Y₃IrPtAl₂Sn₂ in Amm2, #38; DFT-r2SCAN; unscreened Drude plasma energy 3.21 eV; minimum Drude plasma frequency over polarization directions 2.77 eV; lowest plasmon frequency 14.69 eV; solar absorptance of an opaque sample 50 %; visible transmittance T_vis at a film thickness of 10 nm 26 %; hyperbolic spectral bandwidth Δ(ħω) 0.00 eV
Ag₂Au₈Si (silver gold silicide) in Imm2, #44; DFT-r2SCAN; ΔEf -0.01 eV atom⁻¹